Calculated properties

Task: estimate the SevenNet-l3i5 (machine-learned potential) result for rhombohedral ZrGeO4 (R-3m).
Answer: cell volume V (hexagonal axes, 18 atoms) 188.4 Å³ and volume per atom 10.47 Å³

Q: What does PBEsol give for orthorhombic Mg2LaPt (Cmcm)?
A: The unit-cell volume is 365.1 Å³ and the number of atoms in the cell is 16.

Task: estimate the r²SCAN+rVV10 result for tetragonal Sr2HfTiO6 (P4/mmm).
Answer: unit-cell volume 128.4 Å³ and number of formula units Z 1

Task: estimate the r2SCAN result for tetragonal Zr2N2Po (P4_2/nmc).
Answer: unit-cell volume (Z = 2) 203.1 Å³ and volume per atom 20.31 Å³

Q: What does r2SCAN give for cubic YFeF6 (Fm-3m)?
A: The volume of the unit cell (32 atoms) is 553.3 Å³.

Q: What does PET-MAD-S 1.6 (machine-learned potential) give for orthorhombic SrSi (Cmcm)?
A: The cell volume V is 222.0 Å³ and the number of formula units Z is 4.

Q: What does rev-vdW-DF2 give for tetragonal In2GaTe2S (P4mm)?
A: The unit cell volume (Z = 1) is 173.0 Å³ and the volume per atom is 28.83 Å³.

Task: estimate the PBEsol result for Li2CdSb (Fm-3m).
Answer: unit cell volume 300.6 Å³ and number of atoms in the cell 16

Q: What does r²SCAN+rVV10 give for trigonal TiGeMoS4 (P3)?
A: The unit cell volume is 1178 Å³, the number of formula units Z is 9 and the volume per atom is 18.70 Å³.

Q: What does r²SCAN+U give for tetragonal Ca2W2O7 (I4_1/a)?
A: The cell volume V (44 atoms) is 557.0 Å³.

Task: estimate the PBEsol result for orthorhombic Sn4SSe3 (Imma).
Answer: volume of the conventional unit cell (32 atoms) 815.7 Å³

Q: What does r²SCAN+D3(BJ) give for Hf3Zr2S9Te (Cm)?
A: The volume of the unit cell is 711.3 Å³, the number of atoms in the cell is 30 and the volume per atom is 23.71 Å³.

Q: What does r²SCAN+SOC give for rhombohedral Ga5N2P2Sb (R3m)?
A: The unit cell volume (hexagonal axes, Z = 3) is 540.9 Å³ and the volume per atom is 18.03 Å³.

Task: estimate the r²SCAN+U result for monoclinic Ca5Mn3As2F10 (Cm).
Answer: volume of the conventional unit cell (Z = 2) 610.8 Å³

Task: estimate the r²SCAN+rVV10 result for Rb2Co3Ga13 (Cmcm).
Answer: cell volume V 1351 Å³ and number of formula units Z 4

Task: estimate the PET-OMat-S (machine-learned potential) result for Co4TiZrSi4 (C2/m).
Answer: conventional cell volume (20 atoms) 264.2 Å³